DFT results

crystal; space group; method; result
ZnZrCl6; P-31c, No. 163; r2SCAN+rVV10; "volume of the conventional unit cell 397.0 Å³; number of formula units Z 2"
MnFe2Ni3; P4/nmm, No. 129; MEAM (force field); volume of the unit cell (Z = 2) 138.8 Å³